{"compound": "zirconium sulfide (Zr₂₁S₈)", "space_group": "I4/m", "system": "(001) slab, Zr₂₁S₈ termination above Zr₂₁S₈", "method": "r2SCAN", "azimuthally averaged tensile surface stress [N/m]": 1.7}
{"compound": "C₁₂H₁₂N₆O₂", "space_group": "P2₁/c", "method": "r2SCAN+rVV10", "ΔE_hull [meV atom⁻¹]": 353, "cohesive energy (E_coh) [eV/atom]": 4.84, "ρ [g/cm3]": 1.55}
{"compound": "MgNi5Ga4", "space_group": "P4/mmm", "method": "r2SCAN", "450 nm reflectance [%]": 41, "550 nm reflectance [%]": 44, "633 nm reflectance [%]": 42, "650 nm reflectance [%]": 44}
{"compound": "lead zirconium titanium oxide (Pb₃ZrTi₂O₉)", "space_group": "Pmm2", "method": "r2SCAN", "pressure coefficient of the highest-frequency mode [cm-1/GPa]": -6.3, "mode Grüneisen parameter γ(ω_max)": -0.61, "incompressibility [GPa]": 71}
{"compound": "C₃₅Si₃₇", "space_group": "P3m1", "method": "DD-r2SCANH", "theoretical band gap [eV]": 2.84}
{"compound": "chalcopyrite AlAs₂In", "space_group": "I4̄2d", "system": "hydrogen in an interstitial position, under the most favorable growth conditions for the defect", "method": "r2SCAN+rVV10 with HSE06 band edges", "E_form (EF at midgap) [eV]": 1.90}
{"compound": "BBaLiS₃", "space_group": "P2₁/c", "method": "r2SCAN", "specific isochoric heat capacity cv at T = 298 K [J g⁻¹ K⁻¹]": 0.495}
{"compound": "strontium gallium oxide (SrGa₄O₇)", "space_group": "Pmn2₁", "method": "r2SCAN", "remark": "signs depend on the cell's orientation", "piezoelectric strain coefficient d15 [pC/N]": 9.1, "piezoelectric strain coefficient d24 [pC/N]": 16.9, "piezoelectric strain coefficient d31 [pC/N]": -2.9, "piezoelectric strain coefficient d32 [pC/N]": -3.2, "piezoelectric strain coefficient d33 [pC/N]": 30.8}
{"compound": "Cu₂Na₂O₆Te", "space_group": "C2/m", "method": "r2SCAN+U", "principal component of the electric field gradient at the sodium site [×10²¹ V/m²]": -0.97, "Na quadrupolar asymmetry parameter ηQ": 0.42, "magnitude of CQ(Na) [MHz]": 2.43, "highest ν_NQR(Na) [MHz]": 1.25, "principal component of the electric field gradient at the copper site [×10²¹ V/m²]": -14.9, "Cu quadrupolar asymmetry parameter ηQ": 0.16}
{"compound": "P63/mmc Zr(0001) on F-43m CuCl(110)", "method": "r2SCAN+rVV10", "remark": "this method failed a lab check: work of separation", "work of separation [J/m2]": 2.52}
{"compound": "Mg2Rh5B4", "space_group": "Fmmm", "method": "r2SCAN", "400–700 nm absorption cross section per volume of a sphere in water in the small-particle limit [μm²/μm³]": 17, "700–1350 nm absorption cross section per volume of a sphere in water in the small-particle limit [μm²/μm³]": 5.1}
{"compound": "junction between GaSb₀.₃₁₂₅P₀.₆₈₇₅ and Zn₀.₂₅Cd₀.₁₂₅Mg₀.₆₂₅S₀.₈₇₅Te₀.₁₂₅ on a (110) AlAs₀.₈₁₂₅P₀.₁₈₇₅ substrate", "method": "HSE06+SOC", "remark": "this method failed a lab check: barrier for electrons", "CBM of Zn0.25Cd0.125Mg0.625S0.875Te0.125 relative to GaSb0.3125P0.6875 [eV]": -0.0451}
{"compound": "yttrium scandium antimonide (Y₂Sc₃Sb₂)", "space_group": "C2/m", "method": "r2SCAN+rVV10", "intraband plasma frequency [eV]": 1.59, "√⟨v_F²⟩ [×10⁵ m/s]": 2.15, "ρ0 × λ [×10⁻¹⁶ Ω m²]": 44.7, "minimum plasma frequency [eV]": 0.86, "maximum plasma frequency [eV]": 2.24, "figure of merit ρλ along the optimal transport axis [×10⁻¹⁶ Ω m²]": 23.6}
{"compound": "GeI₄Mg", "space_group": "C2/m", "method": "r2SCAN+rVV10", "mean atomic volume [Å³/atom]": 35.0}
{"compound": "2H delafossite copper aluminum dioxide", "system": "oxygen-site nitrogen, under the most favorable growth conditions for the defect", "method": "r2SCAN with HSE06 band edges", "remark": "further charges may be stable", "formation energy at the VBM for charge state 0 [eV]": 4.15, "formation energy at the VBM for charge state -1 [eV]": 4.99}
{"compound": "Mg2Ti3VS8", "space_group": "Cm", "method": "r2SCAN", "N_3d(EF) of Ti in states/(eV·Ti atom)": 0.66, "N_3d(EF) of V in states/(eV·V atom)": 0.23, "N_3p(EF) of S in states/(eV·S atom)": 0.045}
{"compound": "hafnium nitride (Hf₅N₂)", "space_group": "C2/c", "system": "(510) slab", "method": "r2SCAN", "E_vac − EF [eV]": 4.01}
{"compound": "RuAl(110) on MgAl2O4(001) (spinel structure)", "method": "r2SCAN+rVV10", "equilibrium interface separation deq [Å]": 2.26}
{"compound": "tungsten vanadium carbide (WVC₂)", "space_group": "P6̄", "method": "PBEsol", "remark": "without LO-TO splitting", "highest-frequency Γ mode without LO–TO splitting [cm^-1]": 809}
{"compound": "BaHgSbH", "space_group": "P3m1", "system": "121Sb Mössbauer spectrum", "method": "r2SCAN+rVV10", "Sb isomer shift δ (vs. InSb) [mm/s]": 0.65, "quadrupolar coupling constant at the Sb nucleus [mm/s]": 9.72, "principal component of the electric field gradient at the antimony site [×10²¹ V/m²]": -22.2, "Sb quadrupolar asymmetry parameter ηQ": 0.00}
{"compound": "K₃O₅RbSb₂", "space_group": "Cm", "method": "r2SCAN", "me* (13° from c*) [mₑ]": 1.4, "me* along b [mₑ]": 1.5, "me* at 13° from a [mₑ]": 2.1}
{"compound": "Nd-Co-Al compound Nd₂Co₂Al", "space_group": "Immm", "system": "gap: HSE06, wavelength: 193, period: 100, width: 30, height: 150", "method": "PBEsol, with independent particles", "193 nm refractive index (RI) of the film": 1.31, "extinction coefficient k of the film at 193 nm": 1.93}
{"compound": "Ca-Rh-Sn compound CaRh₂Sn₂", "space_group": "I4/mmm", "method": "r2SCAN", "400–700 nm absorption cross section per volume of a sphere in water in the small-particle limit [μm²/μm³]": 19, "700–1350 nm absorption cross section per volume of a sphere in water in the small-particle limit [μm²/μm³]": 6.6}
{"compound": "beta-YPS", "system": "oxygen-site nitrogen, Wyckoff 2c, x = 0, y = 0, z = 0.5", "method": "r2SCAN with HSE06 band edges", "photoluminescence linewidth at 300 K for recombination of a conduction-band electron with the defect in charge state 0 [eV]": 0.76}
{"compound": "lithium bismuth fluoride (Li₅BiF₈)", "space_group": "C2/m", "method": "SevenNet-0 (machine-learned potential)", "modulus of rigidity (Hill average) [GPa]": 18.16, "Hill-averaged Young's modulus [GPa]": 47.36, "ν_VRH": 0.304, "polycrystalline longitudinal elastic wave velocity vl [km/s]": 4.061, "transverse wave speed cT in a polycrystalline solid [km/s]": 2.155, "Debye characteristic temperature from elastic data [K]": 313.1}
{"compound": "Rb2(OH)Br", "space_group": "P21/m", "system": "interstitial H, in the growth that favours it most", "method": "r2SCAN+rVV10 with HSE06 band edges", "formation energy at the VBM for charge state +1 [eV]": -1.80, "formation energy at the VBM for charge state 0 [eV]": 1.69, "formation energy at the VBM for charge state -1 [eV]": 6.00}
{"compound": "FeO₆SbV", "space_group": "P4₂nm", "method": "r2SCAN+U", "total magnetic moment per atom [μB per atom]": 0.00}
{"compound": "F₉Fe₁₀O₁₁", "space_group": "P1", "method": "r2SCAN+U shifted to the HSE06 gap", "refractive index at 589 nm in a direction 36° from the b axis": 1.89, "refractive index at 589 nm for light polarized at 39° to a": 2.15, "index of refraction at 589 nm for light polarized 16° from the c-axis": 2.19}
{"compound": "calcium molybdenum oxide (Ca₃Mo₂O₇)", "space_group": "Cc", "method": "r2SCAN+U and HSE06", "peak electromechanical coupling k² of the shear thickness mode [%]": 1.3, "maximum effective transverse piezoelectric coefficient e31,f [C m⁻²]": 0.60, "largest piezoelectric energy harvesting (PEH) figure of merit [GPa]": 2.4}
{"compound": "Cu₂O₁₉Rb₂Si₈", "space_group": "P2₁/m", "method": "r2SCAN", "ΔE_hull [meV atom⁻¹]": 1, "cohesive energy (E_coh) [eV/atom]": 5.90, "ρ [g/cm3]": 2.90}
{"compound": "Ag2CuPTe4", "space_group": "I-4", "method": "GW (G0W0 from HSE06)", "renormalisation factor Z at the valence-band maximum": 0.75, "Z factor at the conduction band edge": 0.76}
{"compound": "Sr-Pt-Sn compound Sr₅Pt₂Sn", "space_group": "I4/mcm", "method": "r2SCAN", "N(EF) including spin-orbit coupling [per eV per atom]": 0.55}